Q: What does r²SCAN give for La2Ti2O7 (lanthanum dititanate) (space group P21, No. 4)?
A: The volume of the unit cell (Z = 4) is 560.1 Å³.